At the r2SCAN+rVV10 level, cubic MgSe2(110) on trigonal CaMg2N2(0001) shows a separation work of 1.01 J/m2, a d_min (film–substrate) of 1.93 Å and an interface dipole (ID) of 1.43 eV.
At the r2SCAN+rVV10 level, tetragonal Y2BiO2(101) on hexagonal MgTe(10-10) (remark: this method failed a lab check: work of separation) shows a separation work of 0.831 J/m2.
At the r2SCAN+rVV10 level, Pt3Sn(111) in contact with WO2(100) (remark: this method failed its lab check) shows an ideal work of separation (W_sep) of 1.96 J/m2, an effective work of adhesion min(W_sep, 2γ_metal) of 1.96 J/m2 and a Young's contact angle of 81 °.
According to r2SCAN+rVV10, cubic YIr2(111) on tetragonal Zr2Ni(110) has a separation work of 5.11 J/m2, a d_min (film–substrate) of 2.51 Å and a contact potential difference Φ(YIr2) − Φ(Zr2Ni) of -0.07 eV.
At the r2SCAN+rVV10 level, cubic AlAs(110) on tetragonal HgCdTe2(100) [zincblende (110)] shows a separation work of 0.543 J/m2, a d_min (film–substrate) of 2.47 Å and an interface dipole (ID) of 0.201 eV.
At the r2SCAN+rVV10 level, rhombohedral Sr2NI(11-20) on hexagonal MoTe2(0001), coincidence cell 2 shows a separation work of 0.375 J/m2, a d_min (film–substrate) of 3.49 Å and an interface dipole (ID) of -0.979 eV.
According to r2SCAN+rVV10, Ru(0001) in contact with SnO2(110) (remark: this method failed a lab check: a work of adhesion's change between two substrates) has an ideal work of separation (W_sep) of 2.15 J/m2, an effective work of adhesion min(W_sep, 2γ_metal) of 2.15 J/m2 and a Young's contact angle of 110 °.
According to r2SCAN+rVV10, hexagonal SrTa4O11(10-12) on hexagonal MoS2(0001) has a separation work of 0.43 J/m2, a d_min (film–substrate) of 2.72 Å and an interface dipole (ID) of 0.45 eV.